{"formula": "NbWSe₄ (niobium tungsten selenide)", "sg": "P3̄m1, No. 164", "xc": "GFN1-xTB (tight binding)", "unit cell volume [Å³]": 219.7, "number of formula units Z": 2}